## barium platinum zinc arsenide Ba3Pt2Zn2As4 [P-3m1, #164]
r2SCAN+rVV10 results
real part ε_1 of the complex permittivity for 633 nm light: 5.0
imaginary part of the relative permittivity at 633 nm: 7.9

## intermetallic V5Ru2Ir [I4/mmm, #139]
r2SCAN results
real part ε_1 of the complex permittivity for 633 nm light: 0.53
imaginary part of the relative permittivity at 633 nm: 37

## intermetallic Zr2Rh3Cu [P-3m1, #164]
r2SCAN results
real part ε_1 of the complex permittivity for 633 nm light: 5.9
imaginary part of the relative permittivity at 633 nm: 23

## antiperovskite Sc3InC [Pm-3m]
r2SCAN results
real part ε_1 of the complex permittivity for 633 nm light: 14
imaginary part of the relative permittivity at 633 nm: 13

## intermetallic Ca4PdAu2 [R-3m, #166]
r2SCAN results
real part ε_1 of the complex permittivity for 633 nm light: -5.4
imaginary part of the relative permittivity at 633 nm: 8.4

## Ba3Ge2Bi3 [C2/m]
r2SCAN+rVV10 results
real part ε_1 of the complex permittivity for 633 nm light: 1.7
imaginary part of the relative permittivity at 633 nm: 14

## Sr6Sn2NSe [Fm-3m]
r2SCAN+rVV10 results
real part ε_1 of the complex permittivity for 633 nm light: 12
imaginary part of the relative permittivity at 633 nm: 5.0

## NiAuZn2 [I4/mmm]
r2SCAN results
real part ε_1 of the complex permittivity for 633 nm light: -5.1
imaginary part of the relative permittivity at 633 nm: 13

## intermetallic ScZr2Rh9 [P4/mmm, #123]
r2SCAN results
real part ε_1 of the complex permittivity for 633 nm light: -15
imaginary part of the relative permittivity at 633 nm: 23

## YCuAu [P-6m2]
r2SCAN results
real part ε_1 of the complex permittivity for 633 nm light: -12
imaginary part of the relative permittivity at 633 nm: 9.0

## intermetallic BaCa2LaRu [P4/mmm, #123]
r2SCAN results
real part ε_1 of the complex permittivity for 633 nm light: -2.9
imaginary part of the relative permittivity at 633 nm: 15

## HfCrCo [Imma]
r2SCAN results
real part ε_1 of the complex permittivity for 633 nm light: 4.7
imaginary part of the relative permittivity at 633 nm: 27

## YPd8In2 [C2/m]
r2SCAN results
real part ε_1 of the complex permittivity for 633 nm light: -4.7
imaginary part of the relative permittivity at 633 nm: 18

## intermetallic AgAu7In2Bi2 [C2/m, #12]
r2SCAN results
real part ε_1 of the complex permittivity for 633 nm light: -23
imaginary part of the relative permittivity at 633 nm: 14

## ordered Ba0.5Ca0.5AgBi [P-3m1, #164]
r2SCAN+rVV10 results
real part ε_1 of the complex permittivity for 633 nm light: 18
imaginary part of the relative permittivity at 633 nm: 19

## intermetallic Sc2MgZn2 [P4/mbm, #127]
r2SCAN results
real part ε_1 of the complex permittivity for 633 nm light: -4.4
imaginary part of the relative permittivity at 633 nm: 19

## intermetallic Pd6Cu5Al [Cmmm, #65]
r2SCAN results
real part ε_1 of the complex permittivity for 633 nm light: -10
imaginary part of the relative permittivity at 633 nm: 19

## intermetallic Mg2PdAg5 [Pbam, #55]
r2SCAN results
real part ε_1 of the complex permittivity for 633 nm light: -15
imaginary part of the relative permittivity at 633 nm: 4.5

## scandium iridium phosphide Sc3Ir7P4 [C2/m, #12]
r2SCAN results
real part ε_1 of the complex permittivity for 633 nm light: 11
imaginary part of the relative permittivity at 633 nm: 21

## yttrium manganese iron chloride Y2MnFeCl2 [P3m1, #156]
r2SCAN+rVV10 results
real part ε_1 of the complex permittivity for 633 nm light: 6.2
imaginary part of the relative permittivity at 633 nm: 8.2

## intermetallic MnFeZnGa [I-4m2, #119]
r2SCAN results
real part ε_1 of the complex permittivity for 633 nm light: -0.84
imaginary part of the relative permittivity at 633 nm: 16

## intermetallic Rh2CuZn3 [Cmmm, #65]
r2SCAN results
real part ε_1 of the complex permittivity for 633 nm light: -3.3
imaginary part of the relative permittivity at 633 nm: 19

## Ag3GeF6 [Pnnm]
r2SCAN results
real part ε_1 of the complex permittivity for 633 nm light: 3.2
imaginary part of the relative permittivity at 633 nm: 0.27

## titanium nickel carbide Ti3NiC [Cmcm, #63]
r2SCAN results
real part ε_1 of the complex permittivity for 633 nm light: -2.5
imaginary part of the relative permittivity at 633 nm: 17